First-principles data

LiCu₂Ge (Fm3̄m, cubic) was studied in phonons alone in r2SCAN, at 300 K, where its r2SCAN electron mean free path at room temperature, including any spin-orbit correction equals 14.2 nm and its r2SCAN electron-phonon resistivity at room temperature, SOC-corrected where applicable equals 7.22 uOhm cm.
Sc4SnN3 (P63/mmc) was studied in the Boltzmann equation for a metal (on r2SCAN's electron-phonon coupling, with PBEsol's spin-orbit correction), where its r2SCAN electron mean free path at room temperature, including any spin-orbit correction equals 17.3 nm, its phonon-limited electrical resistivity at room temperature equals 15.14 uOhm cm, its electrical resistivity of a square nanowire 8 nm wide at room temperature (r2SCAN, with any SOC correction) equals 24.8 uOhm cm, its electron Drude lifetime τ_D at room temperature from r2SCAN, with spin–orbit correction if any equals 28.5 fs, its ratio of worst-direction to best-direction resistivity in r2SCAN, after any SOC correction equals 7.26 and its minimum over directions of the phonon-limited resistivity ρ at room temperature (r2SCAN, with SOC correction if any) equals 10.79 uOhm cm.
Nb13Pd3 (Amm2) was studied in phonons alone in r2SCAN, at 300 K, where its r2SCAN electron mean free path at room temperature, including any spin-orbit correction equals 3.3 nm and its r2SCAN electron-phonon resistivity at room temperature, SOC-corrected where applicable equals 41.32 uOhm cm.
Within the Boltzmann equation for a metal (on r2SCAN's electron-phonon coupling, with PBEsol's spin-orbit correction), Au₄In₃Pb₃ (P3m1, trigonal) is found to have a r2SCAN electron mean free path at room temperature, including any spin-orbit correction of 6.4 nm, a r2SCAN electron-phonon resistivity at room temperature, SOC-corrected where applicable of 30.55 uOhm cm, an electrical resistivity of a square nanowire 8 nm wide at room temperature (r2SCAN, with any SOC correction) of 45.2 uOhm cm, an electron Drude lifetime τ_D at room temperature from r2SCAN, with spin–orbit correction if any of 7.3 fs, a ρ_max/ρ_min over crystal directions of 1.55 and a smallest principal value of the phonon-limited resistivity tensor at room temperature of 26.93 uOhm cm.